DFT results

Sc2SeTe (P6_3/mmc)
functional: DFT-LDA
conventional cell volume: 174.7 Å³
number of atoms in the cell: 8

RuIrCuAl (P4mm)
functional: PET-OMat-S (machine-learned potential)
unit cell volume (4 atoms): 53.83 Å³
volume per atom: 13.46 Å³

NaMgNdHg (F-43m)
functional: GGA-PBEsol
remark: not the ground state
volume of the conventional unit cell: 417.6 Å³
number of formula units Z: 4

erbium chloride (C2/m)
functional: DFT-LDA
unit cell volume: 438.2 Å³
number of atoms in the cell: 16
volume per atom: 27.39 Å³

HfTaTi2N4 (I4/mmm)
functional: N12
unit cell volume (Z = 2): 160.6 Å³

Pb5ZnS3Te3 (P3m1)
functional: WC
unit cell volume (Z = 1): 330.6 Å³

WMo3Te8 (Imm2)
functional: rev-vdW-DF2
volume of the conventional unit cell: 609.0 Å³
number of atoms in the cell: 24

V2MoRu (Fm-3m)
functional: r²SCAN
cell volume: 220.9 Å³
number of atoms in the cell: 16

Al2H6B3C3P5O20 (P21)
functional: HSE
volume of the conventional unit cell: 875.2 Å³
number of atoms in the cell: 78
volume per atom: 11.22 Å³

barium carbonate (P-6c2)
functional: r²SCAN
cell volume V: 184.0 Å³
number of formula units Z: 2

Ca2Hf3O8 (C2/m)
functional: PBE0
cell volume: 367.9 Å³
number of atoms in the cell: 26
volume per atom: 14.15 Å³

GeSiO4 (Pmn2_1)
functional: MACE-MPA-0 (machine-learned potential)
unit cell volume: 106.6 Å³
number of atoms in the cell: 12

Sc2Ni2S7 (Fd-3m)
functional: GGA-PBEsol
conventional cell volume (88 atoms): 1487 Å³

LiZnBiF6 (P3)
functional: r²SCAN
volume of the unit cell (9 atoms): 103.8 Å³

Cu2ZnTiS2Se2 (Fmm2)
functional: r²SCAN
unit cell volume: 649.8 Å³
number of formula units Z: 4
volume per atom: 20.31 Å³

Y15CoSe16S16 (P1)
functional: r²SCAN
unit cell volume (Z = 1): 1169 Å³

Zr3HfTi4Si8 (Pmm2)
functional: GGA-PBE
volume of the unit cell: 263.8 Å³
number of atoms in the cell: 16

In2GaAs3 (Imm2)
functional: GGA-PBEsol
unit-cell volume: 315.6 Å³
number of atoms in the cell: 12

Co2IrSi3 (P4/mmm)
functional: DFT-LDA
unit cell volume (6 atoms): 66.98 Å³
volume per atom: 11.16 Å³

Ba6Sr5 (Immm)
functional: r²SCAN
volume of the conventional unit cell: 1392 Å³
number of atoms in the cell: 22

Cr3WB4 (Pc)
functional: PET-OMAD-S (machine-learned potential)
cell volume (16 atoms): 140.1 Å³

Sc8CO7 (Fm-3m)
functional: r²SCAN
volume of the unit cell: 719.4 Å³
number of formula units Z: 4
volume per atom: 11.24 Å³

lithium aluminate (R-3m)
functional: MACE-MPA-0 (machine-learned potential)
conventional cell volume (hexagonal axes): 120.5 Å³
number of formula units Z: 3
volume per atom: 10.04 Å³

CaAl2Se4 (I-4)
functional: r2SCAN+rVV10
conventional cell volume (14 atoms): 361.8 Å³